First-principles data

## RbK3Ru2O8 (P-3m1)
DFT-r2SCAN results
energy above hull: 67 meV/atom
cohesive energy: 4.19 eV/atom
density: 3.24 g/cm³